DFT results

r2SCAN predicts that AgCuSc<sub>2</sub>O<sub>4</sub> (P-6m2) (remark: signs depend on the cell's orientation) has a Pockels coefficient r<sub>22</sub> of 0.18 pm/V.
r2SCAN predicts that Zn<sub>2</sub>Si<sub>2</sub>SbAs<sub>3</sub> (C2) (remark: signs depend on the cell's orientation) has a Pockels coefficient r<sub>12</sub> of -1.62 pm/V and a Pockels coefficient r<sub>22</sub> of 0.66 pm/V.
r2SCAN predicts that Zn<sub>2</sub>SiO<sub>5</sub> (Imm2) (remark: signs depend on the cell's orientation) has a Pockels coefficient r<sub>13</sub> of 0.61 pm/V, a Pockels coefficient r<sub>42</sub> of -0.34 pm/V, a Pockels coefficient r<sub>33</sub> of 0.29 pm/V, a Pockels coefficient r<sub>51</sub> of -0.23 pm/V and a Pockels coefficient r<sub>23</sub> of 0.12 pm/V.
r2SCAN gives Ca<sub>4</sub>Ti<sub>4</sub>GeSi<sub>3</sub>O<sub>20</sub> (P1) (remark: signs depend on the cell's orientation) a Pockels coefficient r<sub>22</sub> of -31.2 pm/V, a Pockels coefficient r<sub>21</sub> of 15.8 pm/V, a Pockels coefficient r<sub>62</sub> of 11.9 pm/V, a Pockels coefficient r<sub>12</sub> of -11.2 pm/V, a Pockels coefficient r<sub>61</sub> of -6.57 pm/V and a Pockels coefficient r<sub>11</sub> of 6.40 pm/V.
r2SCAN and r2SCAN+rVV10 gives AsS<sub>5</sub>F (P1) (remark: signs depend on the cell's orientation) a Pockels coefficient r<sub>22</sub> of 1.11 pm/V, a Pockels coefficient r<sub>41</sub> of -0.95 pm/V, a Pockels coefficient r<sub>43</sub> of -0.76 pm/V, a Pockels coefficient r<sub>23</sub> of 0.66 pm/V, a Pockels coefficient r<sub>63</sub> of -0.42 pm/V and a Pockels coefficient r<sub>62</sub> of -0.33 pm/V.
r2SCAN predicts that chalcopyrite MgSiP2 (I-42d) (remark: signs depend on the cell's orientation) has a Pockels coefficient r<sub>63</sub> of -2.39 pm/V and a Pockels coefficient r<sub>41</sub> of -2.35 pm/V.
r2SCAN predicts that huntite-type yttrium gallium borate (remark: signs depend on the cell's orientation) has a Pockels coefficient r<sub>11</sub> of -1.24 pm/V and a Pockels coefficient r<sub>41</sub> of -0.08 pm/V.
r2SCAN gives TiGeO4 (I-4m2) (remark: signs depend on the cell's orientation) a Pockels coefficient r<sub>51</sub> of 7.63 pm/V and a Pockels coefficient r<sub>13</sub> of 4.30 pm/V.
r2SCAN and r2SCAN+rVV10 predicts that MgCdSe<sub>2</sub> (Cm) (remark: signs depend on the cell's orientation) has a Pockels coefficient r<sub>13</sub> of 1.35 pm/V, a Pockels coefficient r<sub>51</sub> of 1.29 pm/V, a Pockels coefficient r<sub>33</sub> of -1.07 pm/V, a Pockels coefficient r<sub>62</sub> of -0.92 pm/V, a Pockels coefficient r<sub>21</sub> of -0.92 pm/V and a Pockels coefficient r<sub>11</sub> of 0.92 pm/V.
r2SCAN predicts that ZnGa<sub>2</sub>SeS<sub>3</sub> (P1) (remark: signs depend on the cell's orientation) has a Pockels coefficient r<sub>41</sub> of 2.72 pm/V, a Pockels coefficient r<sub>52</sub> of 2.71 pm/V, a Pockels coefficient r<sub>63</sub> of 2.66 pm/V, a Pockels coefficient r<sub>11</sub> of 0.44 pm/V, a Pockels coefficient r<sub>53</sub> of 0.43 pm/V and a Pockels coefficient r<sub>31</sub> of 0.32 pm/V.
r2SCAN and r2SCAN+rVV10 gives LiClO<sub>4</sub>·3H<sub>2</sub>O (P6<sub>3</sub>mc) (remark: signs depend on the cell's orientation) a Pockels coefficient r<sub>33</sub> of 1.76 pm/V, a Pockels coefficient r<sub>13</sub> of -0.73 pm/V and a Pockels coefficient r<sub>51</sub> of -0.40 pm/V.
r2SCAN gives MoO3 (R3c) (remark: signs depend on the cell's orientation) a Pockels coefficient r<sub>51</sub> of -25.1 pm/V, a Pockels coefficient r<sub>33</sub> of -21.5 pm/V, a Pockels coefficient r<sub>22</sub> of -13.4 pm/V and a Pockels coefficient r<sub>13</sub> of -11.5 pm/V.
r2SCAN and r2SCAN+rVV10 predicts that indium sulphide (I4<sub>1</sub>md) (remark: signs depend on the cell's orientation) has a Pockels coefficient r<sub>33</sub> of -2.54 pm/V, a Pockels coefficient r<sub>51</sub> of -0.73 pm/V and a Pockels coefficient r<sub>13</sub> of 0.32 pm/V.
r2SCAN gives Ga<sub>3</sub>AsS<sub>3</sub> (Cm) (remark: signs depend on the cell's orientation) a Pockels coefficient r<sub>53</sub> of 1.21 pm/V, a Pockels coefficient r<sub>13</sub> of -1.19 pm/V, a Pockels coefficient r<sub>62</sub> of -0.45 pm/V and a Pockels coefficient r<sub>21</sub> of -0.07 pm/V.
r2SCAN predicts that Zn2SnGeN4 (Pmn21) (remark: signs depend on the cell's orientation) has a Pockels coefficient r<sub>13</sub> of -1.08 pm/V, a Pockels coefficient r<sub>23</sub> of -0.80 pm/V, a Pockels coefficient r<sub>33</sub> of 0.65 pm/V, a Pockels coefficient r<sub>51</sub> of -0.64 pm/V and a Pockels coefficient r<sub>42</sub> of -0.40 pm/V.
r2SCAN gives Ca<sub>2</sub>LaTaN<sub>4</sub> (Pmn2<sub>1</sub>) (remark: signs depend on the cell's orientation) a Pockels coefficient r<sub>33</sub> of -4.88 pm/V, a Pockels coefficient r<sub>23</sub> of 2.49 pm/V, a Pockels coefficient r<sub>13</sub> of 2.14 pm/V, a Pockels coefficient r<sub>42</sub> of 1.13 pm/V and a Pockels coefficient r<sub>51</sub> of 0.94 pm/V.